Calculations on H in an interstitial position next to a La dopant on a Hf site in baddeleyite-type hafnium(IV) oxide with HSE06 hybrid DFT (remark: shallow levels aren't counted) yield a minimum stable defect charge q of -2 e. With HSE06 hybrid DFT, we obtain for a P dopant on a Si site next to a B dopant on a Si site in sinoite (disilicon dinitride oxide) (remark: some electrons of B_Si–P_Si(-4) may be the host's own; B_Si–P_Si(-4) may not be converged; the host may rearrange around B_Si–P_Si(-4); shallow levels aren't counted) a minimum stable defect charge q of -4 e. With HSE06 hybrid DFT, we obtain for a N dopant on an O site next to a Hf dopant on a Ge site in α-quartz germanium(IV) oxide (remark: shallow levels aren't counted) a minimum stable defect charge q of -1 e. With HSE06 hybrid DFT, we obtain for a Si dopant on a Hf site next to an Al dopant on a Hf site in hafnium zirconate in Pc, monoclinic (ordered alloy phase) (remark: some electrons of Al_Hf–Si_Hf(-3) may be the host's own; shallow levels aren't counted) a minimum stable defect charge q of -3 e.